trigonal W₄CuAl₃ [P3m1, No. 156]
functional: SevenNet-l3i5 (machine-learned potential)
volume of the conventional unit cell: 125.3 Å³
number of formula units Z: 1

monoclinic Sr₂Mo₂CP₂ [C2/m, No. 12]
functional: DFT-r2SCAN
cell volume (Z = 2): 282.1 Å³
volume per atom: 20.15 Å³

C18H16ClN3O2 [P-1]
functional: r²SCAN+rVV10
conventional cell volume (80 atoms): 782.4 Å³

Ti3ZnO [P4/mbm]
functional: DFT-r2SCAN
volume of the unit cell: 135.7 Å³
number of atoms in the cell: 10

tetragonal MgCdS₂ [I-42d, No. 122]
functional: SOGGA
cell volume: 374.5 Å³
number of formula units Z: 4
volume per atom: 23.41 Å³

monoclinic Cs₄SnTe₂Se [Cm, No. 8]
functional: r²SCAN+rVV10
unit cell volume (Z = 2): 783.5 Å³

monoclinic Sn₂GeSi [C2, No. 5]
functional: PET-OMat-S (machine-learned potential)
cell volume: 457.6 Å³
number of formula units Z: 4

hexagonal CoMoN₂ [P6₃mc, No. 186]
functional: DFT-r2SCAN
remark: doubtful
unit-cell volume (8 atoms): 82.27 Å³

cubic MgHgBi [F-43m, No. 216]
functional: DFT-PBE
unit cell volume (12 atoms): 356.6 Å³

cubic perovskite CsCdF3 [Pm-3m]
functional: DFT-r2SCAN
volume of the unit cell (5 atoms): 90.37 Å³

orthorhombic Ni₅Si₂ [Cccm, No. 66]
functional: r²SCAN+rVV10
unit cell volume (Z = 4): 300.8 Å³

orthorhombic LuCuO₃ [P2₁2₁2₁, No. 19]
functional: r²SCAN+U
cell volume (60 atoms): 711.6 Å³

half-Heusler titanium cobalt antimonide
functional: DFT-PBE
volume of the unit cell: 204.3 Å³
number of formula units Z: 4

Cu4ZrS4 [I-42m]
functional: DFT-r2SCAN
cell volume: 330.3 Å³
number of formula units Z: 2

orthorhombic Ta₃NbNi₁₂ [Immm, No. 71]
functional: DFT-r2SCAN
unit-cell volume: 385.2 Å³
number of formula units Z: 2
volume per atom: 12.04 Å³

tetragonal Ti₄AlGe₆Si [I-4m2, No. 119]
functional: DFT-r2SCAN
volume of the unit cell: 376.6 Å³
number of atoms in the cell: 24

ScTaO4 [P21/c]
functional: DFT-r2SCAN
unit-cell volume (12 atoms): 143.4 Å³

CdCl2-type nickelous chloride
functional: rVV10
cell volume (hexagonal axes): 179.5 Å³
number of formula units Z: 3
volume per atom: 19.95 Å³

rhombohedral BaHfTe₃ [R-3c, No. 167]
functional: MACE-MPA-0 (machine-learned potential)
conventional cell volume (hexagonal axes, 30 atoms): 1049 Å³

trigonal CaIn₂Sn₂ [P-3m1, No. 164]
functional: DFT-PBEsol
unit cell volume: 144.1 Å³
number of formula units Z: 1

tetragonal Cd₂OS [I-42d, No. 122]
functional: DFT-HSE06
volume of the conventional unit cell: 325.0 Å³
number of formula units Z: 4
volume per atom: 20.31 Å³

orthorhombic AlGe₂N₃ [Pca2₁, No. 29]
functional: DFT-r2SCAN
unit cell volume: 302.4 Å³
number of formula units Z: 4

6H-SrIrO₃
functional: DFT-r2SCAN
unit-cell volume: 762.0 Å³
number of atoms in the cell: 60

orthorhombic RaBaPt₂ [Amm2, No. 38]
functional: DFT-r2SCAN
unit-cell volume (Z = 2): 245.0 Å³
volume per atom: 30.63 Å³

MnGe7V8O32 [Fmm2]
functional: r²SCAN+U
cell volume V (Z = 4): 1836 Å³

triclinic CsRb₂K₃TeS₂Se₃ [P1, No. 1]
functional: PET-MAD-S 1.6 (machine-learned potential)
cell volume V: 455.8 Å³
number of formula units Z: 1

rhombohedral K₂O (dipotassium monoxide) [R-3m, No. 166]
functional: rev-vdW-DF2
cell volume V (hexagonal axes, 18 atoms): 442.5 Å³

monoclinic Bi₂AsSe₂ [C2/m, No. 12]
functional: DFT (LDA)
cell volume (20 atoms): 527.7 Å³

Na3BiS4 [I-43m]
functional: r²SCAN-L
unit cell volume (Z = 2): 369.8 Å³

orthorhombic W₂VN₃ [Pmn2₁, No. 31]
functional: DFT-PBE
cell volume (12 atoms): 118.0 Å³

monoclinic CdSO₄·H₂O [P2₁/c, No. 14]
functional: r²SCAN+rVV10
cell volume (36 atoms): 378.7 Å³

tetragonal CsRbMg₂P₂ [P4mm, No. 99]
functional: DFT-PBEsol
cell volume V (6 atoms): 163.3 Å³
volume per atom: 27.21 Å³